Computed values

Within r²SCAN, Na2YbGeO4 in I-42m is found to have a shortest Ge–O distance of 1.78 Å, a shortest Yb–O distance of 2.23 Å and a shortest Na–O distance of 2.30 Å.

SrVO3 in P-1 was studied in r2SCAN+U, where its shortest V–O distance equals 1.71 Å and its shortest Sr–O distance equals 2.50 Å.

Sr3Pd3Cu in C2/m was studied in r²SCAN, where its shortest Pd–Cu distance equals 2.54 Å, its shortest Pd–Pd bond length equals 2.76 Å and its shortest Sr–Pd distance equals 3.10 Å.

SrMnRhP2 in I-4m2 was studied in r²SCAN, where its shortest Mn–P distance equals 2.35 Å, its shortest Rh–P distance equals 2.35 Å and its shortest Sr–P distance equals 3.26 Å.

Cu6Au3Ga in P21/m was studied in r²SCAN, where its shortest Cu–Ga distance equals 2.49 Å, its shortest Cu–Cu bond length equals 2.57 Å and its shortest Cu–Au distance equals 2.58 Å.

Within r²SCAN, LaScGa2 in P4/mmm is found to have a shortest Sc–Ga distance of 2.90 Å and a shortest La–Ga distance of 3.27 Å.

Within r²SCAN, CaScIn in Pnma is found to have a shortest Sc–In distance of 2.96 Å and a shortest Ca–In distance of 3.27 Å.

Within r2SCAN+rVV10, Ca6Se5S in C2/m is found to have a shortest Ca–S distance of 2.89 Å and a shortest Ca–Se distance of 2.93 Å.

ordered Ba0.25Ca0.75 in Pmmm was studied in r²SCAN, where its shortest Ca–Ca bond length equals 3.89 Å and its shortest Ba–Ca distance equals 4.13 Å.

Ba2CmMoO6 in P-1 was studied in r2SCAN+U, where its shortest Mo–O distance equals 1.91 Å, its nearest-neighbour distance d(Cm–O) equals 2.30 Å and its shortest Ba–O distance equals 2.77 Å.

Mg10AuBi4 in I4/m was studied in r2SCAN+rVV10, where its shortest Mg–Au distance equals 2.68 Å and its shortest Mg–Bi distance equals 2.96 Å.

Ti3Co2Ga in P4/mmm was studied in r²SCAN, where its shortest Ti–Co distance equals 2.59 Å and its shortest Ti–Ga distance equals 2.72 Å.

BaCa4Mg in P4/mmm was studied in r²SCAN, where its shortest Ca–Mg distance equals 3.44 Å, its shortest Ca–Ca bond length equals 3.88 Å and its shortest Ba–Ba bond length equals 4.02 Å.

Within r²SCAN, Y3CoNi3 in C2/m is found to have a shortest Co–Ni distance of 2.28 Å, a shortest Ni–Ni bond length of 2.36 Å, a shortest Y–Ni distance of 2.84 Å and a shortest Y–Co distance of 2.89 Å.

Within r²SCAN, Ca8Au2Zn in Cm is found to have a shortest Ca–Au distance of 3.02 Å and a shortest Ca–Zn distance of 3.19 Å.

MgMnI4 in R-3m was studied in r2SCAN+U+rVV10, where its shortest Mg–I distance equals 2.92 Å and its shortest Mn–I distance equals 2.92 Å.

rock-salt AgCl was studied in r²SCAN, where its shortest Ag–Cl distance equals 2.77 Å.

NaInP2O7 in P21/c was studied in r²SCAN, where its shortest P–O distance equals 1.50 Å, its shortest In–O distance equals 2.09 Å and its shortest Na–O distance equals 2.43 Å.

Within r²SCAN, Y3Zr3NbN8 in R-3m is found to have a shortest Nb–N distance of 2.14 Å, a shortest Zr–N distance of 2.27 Å and a shortest Y–N distance of 2.39 Å.

Within r2SCAN+rVV10, K3CmBr6 in P21/c is found to have a nearest-neighbour distance d(Cm–Br) of 2.85 Å and a shortest K–Br distance of 3.17 Å.

Within r²SCAN, Mg(BH4)2 in P42nm is found to have a shortest B–H distance of 1.20 Å and a shortest Mg–H distance of 2.04 Å.

Within r²SCAN, Nb14WIn in P4/mmm is found to have a shortest Nb–Nb bond length of 2.79 Å, a shortest Nb–W distance of 2.81 Å and a shortest Nb–In distance of 2.94 Å.

IrSbTe in P21/c was studied in r²SCAN, where its shortest Ir–Sb distance equals 2.63 Å and its shortest Ir–Te distance equals 2.66 Å.

LiCd2InS4 in I-42m was studied in r²SCAN, where its shortest Li–S distance equals 2.45 Å, its shortest In–S distance equals 2.48 Å and its shortest Cd–S distance equals 2.54 Å.

BaPdAuIn in R3m was studied in r²SCAN, where its shortest Pd–In distance equals 2.75 Å, its shortest Au–In distance equals 2.82 Å and its shortest Ba–Pd distance equals 3.25 Å.

Within r2SCAN+rVV10, KCuBr3 in P21/c is found to have a shortest Cu–Br distance of 2.41 Å and a shortest K–Br distance of 3.21 Å.

Within r²SCAN, PtCuAu2 in P4/mmm is found to have a shortest Cu–Au distance of 2.80 Å and a shortest Pt–Au distance of 2.80 Å.

PbHg2F8 in I-42m was studied in r²SCAN, where its shortest Pb–F distance equals 2.09 Å and its shortest Hg–F distance equals 2.23 Å.

Zr3Mn2Au in P4/mmm was studied in r²SCAN, where its shortest Zr–Mn distance equals 2.93 Å and its shortest Zr–Au distance equals 3.00 Å.

Within r2SCAN+rVV10, C22H16F6N4O8S2U in P-1 is found to have a shortest H–C distance of 1.08 Å, a shortest C–F distance of 1.34 Å, a shortest N–C distance of 1.34 Å, a shortest O–S distance of 1.44 Å and a shortest U–O distance of 1.77 Å.